According to r2SCAN with HSE06 band edges, a largely disordered Al₃Pt electrode on amorphous ZrO₂, with 7 O/nm² at the interface (remark: a learned potential made the glass; doubtful) has a barrier height Φ_Bp of 4.394 eV. At the r2SCAN+rVV10 with HSE06 band edges level, the NiGe(001)/Bi₄Si₃O₁₂(100) contact (remark: this method failed a lab check: a barrier's change between two metals on one substrate) shows a barrier height Φ_Bp of 2.84 eV.